ordered HfSe1.5S1.5 (space group No. 6)
functional: r2SCAN+rVV10 and r2SCAN
remark: signs depend on the cell's orientation
piezoelectric modulus e11: 0.23 C m⁻²
piezoelectric modulus e12: 0.03 C m⁻²
piezoelectric modulus e13: 0.00 C m⁻²
piezoelectric modulus e15: 0.01 C m⁻²
piezoelectric modulus e24: 0.05 C m⁻²
piezoelectric modulus e26: 0.01 C m⁻²

Ba4GeSiS8 (space group Pmc21)
functional: r2SCAN+rVV10 and r2SCAN
remark: signs depend on the cell's orientation
piezoelectric modulus e15: -0.01 C m⁻²
piezoelectric modulus e24: 0.06 C m⁻²
piezoelectric modulus e31: 0.01 C m⁻²
piezoelectric modulus e32: -0.04 C m⁻²
piezoelectric modulus e33: 0.04 C m⁻²

MgGa2TeSe3 (space group No. 1)
functional: r2SCAN+rVV10 and r2SCAN
remark: signs depend on the cell's orientation
piezoelectric modulus e11: -0.06 C m⁻²
piezoelectric modulus e12: 0.00 C m⁻²
piezoelectric modulus e13: -0.03 C m⁻²
piezoelectric modulus e14: 0.09 C m⁻²
piezoelectric modulus e15: 0.01 C m⁻²
piezoelectric modulus e16: -0.01 C m⁻²

LiB6C (space group No. 38)
functional: DFT (r2SCAN)
remark: signs depend on the cell's orientation
piezoelectric modulus e15: 0.04 C m⁻²
piezoelectric modulus e24: -0.30 C m⁻²
piezoelectric modulus e31: 0.05 C m⁻²
piezoelectric modulus e32: -0.23 C m⁻²
piezoelectric modulus e33: 0.16 C m⁻²

SrV4O10 (space group No. 8)
functional: r2SCAN+U and HSE06
remark: signs depend on the cell's orientation
piezoelectric modulus e31: 0.00 C m⁻²
piezoelectric modulus e32: 0.15 C m⁻²
piezoelectric modulus e33: 0.34 C m⁻²
piezoelectric modulus e35: 0.08 C m⁻²

Co3TeO6 (space group No. 146)
functional: r2SCAN+U and HSE06
remark: signs depend on the cell's orientation
piezoelectric modulus e11: -0.21 C m⁻²
piezoelectric modulus e14: 0.03 C m⁻²
piezoelectric modulus e15: 0.12 C m⁻²
piezoelectric modulus e22: 0.01 C m⁻²
piezoelectric modulus e31: 0.11 C m⁻²
piezoelectric modulus e33: 0.45 C m⁻²

ZnBe3O4 (space group I-42m)
functional: DFT (r2SCAN)
remark: signs depend on the cell's orientation
piezoelectric modulus e14: -0.25 C m⁻²
piezoelectric modulus e36: -0.30 C m⁻²

HgZnSeS (space group No. 160)
functional: r2SCAN+rVV10 and r2SCAN
remark: signs depend on the cell's orientation
piezoelectric modulus e15: 0.27 C m⁻²
piezoelectric modulus e22: 0.36 C m⁻²
piezoelectric modulus e31: 0.18 C m⁻²
piezoelectric modulus e33: -0.43 C m⁻²

Cd(OH)Cl (space group No. 186)
functional: r2SCAN+rVV10 and r2SCAN
remark: signs depend on the cell's orientation
piezoelectric modulus e15: -0.21 C m⁻²
piezoelectric modulus e31: 0.08 C m⁻²
piezoelectric modulus e33: -0.95 C m⁻²

AgCuIn2S4 (space group I-4)
functional: DFT (r2SCAN)
remark: signs depend on the cell's orientation
piezoelectric modulus e14: -0.28 C m⁻²
piezoelectric modulus e15: 0.03 C m⁻²
piezoelectric modulus e31: 0.01 C m⁻²
piezoelectric modulus e36: -0.28 C m⁻²

LaVN3 (space group No. 1)
functional: DFT (r2SCAN)
remark: signs depend on the cell's orientation
piezoelectric modulus e31: -1.33 C m⁻²
piezoelectric modulus e32: -0.15 C m⁻²
piezoelectric modulus e33: -2.04 C m⁻²
piezoelectric modulus e34: 0.52 C m⁻²
piezoelectric modulus e35: 0.30 C m⁻²
piezoelectric modulus e36: -0.10 C m⁻²

Cu2CdGeSe3S (space group No. 8)
functional: DFT (r2SCAN)
remark: signs depend on the cell's orientation
piezoelectric modulus e31: -0.01 C m⁻²
piezoelectric modulus e32: 0.13 C m⁻²
piezoelectric modulus e33: 0.06 C m⁻²
piezoelectric modulus e35: 0.00 C m⁻²

Cu3TaTe2Se2 (space group No. 35)
functional: r2SCAN+rVV10 and r2SCAN
remark: signs depend on the cell's orientation
piezoelectric modulus e15: 0.10 C m⁻²
piezoelectric modulus e24: -0.13 C m⁻²
piezoelectric modulus e31: 0.01 C m⁻²
piezoelectric modulus e32: -0.17 C m⁻²
piezoelectric modulus e33: -0.02 C m⁻²

CuBSeS (space group No. 9)
functional: DFT (r2SCAN)
remark: signs depend on the cell's orientation
piezoelectric modulus e11: -0.14 C m⁻²
piezoelectric modulus e12: -0.03 C m⁻²
piezoelectric modulus e13: 0.01 C m⁻²
piezoelectric modulus e15: 0.04 C m⁻²
piezoelectric modulus e24: -0.03 C m⁻²
piezoelectric modulus e26: 0.04 C m⁻²

AgIn2SbO6 (space group R3)
functional: DFT (r2SCAN)
remark: signs depend on the cell's orientation
piezoelectric modulus e11: -0.22 C m⁻²
piezoelectric modulus e14: 0.14 C m⁻²
piezoelectric modulus e15: 0.13 C m⁻²
piezoelectric modulus e22: 0.06 C m⁻²
piezoelectric modulus e31: -0.05 C m⁻²
piezoelectric modulus e33: -0.52 C m⁻²

Zn2(BO3)(OH) (space group No. 4)
functional: DFT (r2SCAN)
remark: signs depend on the cell's orientation
piezoelectric modulus e14: 0.16 C m⁻²
piezoelectric modulus e16: 0.02 C m⁻²
piezoelectric modulus e21: -0.15 C m⁻²
piezoelectric modulus e22: -0.78 C m⁻²
piezoelectric modulus e23: -0.18 C m⁻²
piezoelectric modulus e25: 0.05 C m⁻²

Cu2ZnSiSe2S2 (space group No. 5)
functional: DFT (r2SCAN)
remark: signs depend on the cell's orientation
piezoelectric modulus e34: -0.06 C m⁻²
piezoelectric modulus e36: -0.05 C m⁻²

Ge4SiS6 (space group Cc)
functional: r2SCAN+rVV10 and r2SCAN
remark: signs depend on the cell's orientation
piezoelectric modulus e31: 0.02 C m⁻²
piezoelectric modulus e32: -0.10 C m⁻²
piezoelectric modulus e33: 0.54 C m⁻²
piezoelectric modulus e35: 0.03 C m⁻²

SrAsO3 (space group No. 1)
functional: DFT (r2SCAN)
remark: signs depend on the cell's orientation
piezoelectric modulus e11: -0.17 C m⁻²
piezoelectric modulus e12: -0.03 C m⁻²
piezoelectric modulus e13: -0.08 C m⁻²
piezoelectric modulus e14: 0.22 C m⁻²
piezoelectric modulus e15: -0.21 C m⁻²
piezoelectric modulus e16: 0.01 C m⁻²

Y2(CO3)3 (space group No. 199)
functional: DFT (r2SCAN)
remark: signs depend on the cell's orientation
piezoelectric modulus e14: -0.10 C m⁻²

Co4SnSe8 (space group F-43m)
functional: DFT (r2SCAN)
remark: signs depend on the cell's orientation
piezoelectric modulus e14: 0.05 C m⁻²

beta-LiAsSe2
functional: DFT (r2SCAN)
remark: signs depend on the cell's orientation
piezoelectric modulus e11: -0.23 C m⁻²
piezoelectric modulus e12: 0.00 C m⁻²
piezoelectric modulus e13: 0.10 C m⁻²
piezoelectric modulus e15: -0.02 C m⁻²
piezoelectric modulus e24: -0.24 C m⁻²
piezoelectric modulus e26: -0.09 C m⁻²

CaLaPTe (space group No. 160)
functional: r2SCAN+rVV10 and r2SCAN
remark: signs depend on the cell's orientation
piezoelectric modulus e15: -0.17 C m⁻²
piezoelectric modulus e22: 0.11 C m⁻²
piezoelectric modulus e31: -0.09 C m⁻²
piezoelectric modulus e33: 0.12 C m⁻²

TeOF2 (space group No. 4)
functional: DFT (r2SCAN)
remark: signs depend on the cell's orientation
piezoelectric modulus e34: 0.24 C m⁻²
piezoelectric modulus e36: -0.05 C m⁻²